Compound  Space group  Case  Theory  Electronic density of states near the Fermi level (within about 0.4 eV) [states/eV per atom]
Cr2Ru  No. 227  neutral interstitial helium atom (He_i), 24-atom cell  HSE06  0.544
BaSr2Ca3  P4/mmm  neutral N interstitial, 24-atom cell  r2SCAN  1.281